First-principles data

Pd3Cu13 (P4/mmm, tetragonal) by DFT (r2SCAN) → unit cell volume (16 atoms) 194.4 Å³, volume per atom 12.15 Å³
Cd2Zn3Te5 (I-4m2, tetragonal) by GAM → volume of the unit cell 685.0 Å³, number of formula units Z 2, volume per atom 34.25 Å³